Computed values

TaAs (space group I41md), (103) surface, ending in Ta over TaAs by r2SCAN => vacuum work function 4.88 eV
trigonal As2 Ca1 Rh2 Y1 (space group #164) by r2SCAN => Ca 3d PDOS at EF (states/eV/Ca atom) 0.37, Y 4d PDOS at EF (states/eV/Y atom) 0.54, Rh 4d PDOS at EF (states/eV/Rh atom) 1.16, As 4s PDOS at EF (states/eV/As atom) 0.022, As 4p PDOS at EF (states/eV/As atom) 0.82
tetragonal Nd1 Ru1 Si3 (space group #107) by r2SCAN => shear modulus G 65.5 GPa, tensile modulus 167 GPa, Poisson's ratio σ 0.28, density ρ 6.20 g cm⁻³, bulk modulus B 125 GPa, elastic anisotropy (universal index) 0.02
SrPd3O4 (space group Pm-3n) by r2SCAN => heat of formation -1.31 eV atom⁻¹
triclinic As1 Cd1 Ge1 P1 Sn1 (space group #1) by HSE06 => atomic volume 24.1 Å³/atom
monoclinic Ba3 Cd4 Ge2 (space group #12), using the Ba3Zn4Ge2 cell parameters by MVS => electronic density of states near the Fermi level (within about 0.2 eV) 0.570 states/eV per atom
orthorhombic B4 Cr1 Ta1 (space group #71) by r2SCAN => Fermi-level density of states g(EF) in the presence of SOC 0.22 per eV per atom, cohesive energy with SOC 6.47 eV atom⁻¹
monoclinic Ge1 Se1 Te1 Y3 (space group #5) by HSE06 => atomic volume 26.2 Å³/atom
cubic Cu1 O6 Sc3 (space group #206) by r2SCAN => bulk elastic modulus 173 GPa
monoclinic Cl6 Na1 Tl2 V1 (space group #12) by r2SCAN+U+rVV10 => zz component of the Na electric-field-gradient tensor in its principal axis system -0.49 ×10²¹ V/m², sodium electric field gradient (EFG) asymmetry parameter 0.01, Na quadrupolar coupling constant CQ (absolute value) 1.24 MHz, frequency of the uppermost Na NQR line 0.622 MHz, zz component of the Tl electric-field-gradient tensor in its principal axis system 0.69 ×10²¹ V/m², thallium electric field gradient (EFG) asymmetry parameter 0.56
orthorhombic Ba1 O4 Y2 (space group #62), V_O migration, ion charge: -2, path: the easiest by r2SCAN on a learned potential's paths => Em 0.53 eV
Ta7Pd6 (space group R-3m), on the lattice of Ta7Ni6 by MACE-MPA-0 (machine-learned potential) => Voigt–Reuss–Hill shear modulus 104.8 GPa, Young's modulus (Voigt–Reuss–Hill average) 286.1 GPa, stiffness matrix element C11 551.0 GPa, stiffness matrix element C12 283.0 GPa, stiffness matrix element C13 242.9 GPa, stiffness matrix element C33 553.4 GPa
monoclinic Mn2 Pd8 Y1 (space group #12) by r2SCAN => atomic volume 15.8 Å³/atom
ScHf5N5 (space group C2/m) by r2SCAN => Re(ε) at 633 nm -5.7, imaginary part of the dielectric constant at a wavelength of 633 nm 16
alpha-PbO2-type GeO2, Tb on the Ge site, defect formation energy minimized over growth conditions by r2SCAN with HSE06 band edges (remark: further charges may be stable) => formation energy at the VBM for charge state 0 4.70 eV, formation energy at the VBM for charge state -1 6.02 eV
tetragonal Au1 Ga2 La1 Pt1 (space group #129) by PBEsol + SOC => ΔSC 0.37 meV, relative variation of the superconducting energy gap Δ 18 %, superconducting London penetration depth 63 nm, coherence length ξ 150 nm, Sommerfeld constant γ including the electron-phonon factor (1 + λ) 12 mJ/(K² mol of formula units), DOS at EF summed over both spin channels 0.59 per eV per atom
C18H12N4 (space group P-1) by r2SCAN+rVV10 shifted to the HSE06 gap => refractive index n for 589 nm light polarised at 53° to the c axis 1.56, n(589 nm) at 41° from the b axis 2.07, index of refraction at 589 nm along a principal axis tilted 31° from a 4.49
orthorhombic BaTiO3(100) on top of tetragonal PbTiO3(100) by r2SCAN+rVV10 with HSE06 band edges => valence band lineup (BaTiO3 measured from PbTiO3) -1.09 eV, conduction band lineup (BaTiO3 measured from PbTiO3) -0.44 eV
monoclinic Au2 Ba1 Bi2 (space group #11) by r2SCAN+rVV10 => shear modulus G 19 GPa, tensile modulus 52 GPa
monoclinic Na2CoV2O4F6·2H2O (space group #14) by r2SCAN+U => saturation magnetization 0.16 T
C2H6O6P2Pu (space group P21/c) by r2SCAN+rVV10 => electron affinity EEA of the free-standing monolayer 4.44 eV, net moment μ_net of the free-standing layer 4 μB per formula unit, vertical distance between the top and bottom atoms of a layer 8.23 angstrom, bulk interlayer spacing 7.97 angstrom, shortest interlayer contact 2.31 angstrom
CrTiMoO6 (space group P42nm) by r2SCAN+U and HSE06 => highest thickness-shear piezoelectric coupling K² 0.9 %, maximum effective transverse piezoelectric coefficient e31,f 0.37 C/m², maximum thin-film energy harvesting figure of merit 0.28 GPa
LaY2Co2B2N3 (space group I4/mmm) by r2SCAN => dNN(B–N) 1.50 angstrom, dNN(Co–B) 2.06 angstrom, dNN(La–N) 2.50 angstrom, dNN(Y–N) 2.50 angstrom
Ta14WRu (space group Cmmm) by r2SCAN => elastic stiffness constant C44 71.8 GPa, elastic stiffness constant C55 75.2 GPa, elastic stiffness constant C66 61.2 GPa
Sr4Ru6O18Cl (space group I23) by r2SCAN => magnetization M 0.03 μB per atom
monoclinic Zn3(BO3)2 by HSE06 => computed smallest direct gap 4.98 eV, computed electronic band gap Eg with SOC included 4.79 eV
rhombohedral Np3 Rb4 Sc1 Te8 (space group #166) by r2SCAN+rVV10 => atomic volume 37.6 Å³/atom
Cs2RhU3O12 (space group R-3m) by r2SCAN => ΔE_hull 34 meV per atom, cohesive energy Ec 5.89 eV atom⁻¹, density ρ 6.58 g cm⁻³, SOC-corrected formation energy -2.758 eV atom⁻¹
C8H4K2O4 (space group P21/c), electrons by r2SCAN + SOC (remark: The electrons are so heavy that they may hop rather than move in bands, which the calculation assumes) => thermopower at 300 K for a doping level of 1e+18 cm⁻³ -673 μV/K, thermopower at 300 K for a doping level of 1e+19 cm⁻³ -475 μV/K, thermopower at 300 K for a doping level of 1e+20 cm⁻³ -278 μV/K, thermopower at 300 K for a doping level of 1e+21 cm⁻³ -101 μV/K
triclinic Cu1 F11 Na1 Zr2 (space group #2) by r2SCAN => u_rms(Zr) along a at 298 K 0.089 angstrom, root mean square displacement (RMSD) of Zr along the crystallographic b axis at 298 K 0.086 angstrom, Zr c-axis RMS displacement at 298 K 0.079 angstrom, u_rms(F) along a at 298 K 0.158 angstrom, root mean square displacement (RMSD) of F along the crystallographic b axis at 298 K 0.153 angstrom, F c-axis RMS displacement at 298 K 0.147 angstrom
Ba2IrO4 (space group P21/c) by r2SCAN => occupation n_5p per Ba atom 5.9, Ba 5p-band center vs. VBM (occupied states) -11.82 eV, occupation n_5d per Ir atom 6.6, Ir 5d-band center vs. VBM (occupied states) -3.65 eV, occupation n_2p per O atom 5.1, O 2p-band center vs. VBM (occupied states) -3.07 eV
monoclinic Cs2Ru(NO)Cl5·2H2O (space group #14) by r2SCAN => occupation n_2p per N atom 2.6, N 2p-band center vs. VBM (occupied states) -8.14 eV, occupation n_1s per H atom 0.4, H 1s-band center vs. VBM (occupied states) -7.40 eV, occupation n_3p per Cl atom 5.5, Cl 3p-band center vs. VBM (occupied states) -1.92 eV